| compound | space group | theory | result |
|---|---|---|---|
| SnMoO5 | P-1, no. 2 | r2SCAN+rVV10 | volume of the conventional unit cell (70 atoms) 848.4 Å³; volume per atom 12.12 Å³ |
| Nd4N2S3 | Pnnm | DFT (PBE) | cell volume (Z = 2) 409.0 Å³ |
| BiGe5Te4 | I4/mmm, no. 139 | r2SCAN+rVV10 | volume of the conventional unit cell 521.2 Å³; number of formula units Z 2 |
| filled skutterudite CaFe4Sb12 | - | DFT (r2SCAN) | unit cell volume 778.6 Å³; number of atoms in the cell 34; volume per atom 22.90 Å³ |
| Ti3Ge | Cmcm, no. 63 | DFT (r2SCAN) | volume of the unit cell 256.3 Å³; number of formula units Z 4 |
| Co2BiAsS2 | P21, no. 4 | DFT (PBEsol) | unit cell volume 185.7 Å³; number of formula units Z 2 |
| ReP3 | Pnma, no. 62 | DFT (r2SCAN) | volume of the conventional unit cell 248.3 Å³; number of atoms in the cell 16 |
| MgZn2AsClI2 | Pm, no. 6 | DFT (r2SCAN) | volume of the unit cell (Z = 1) 211.1 Å³ |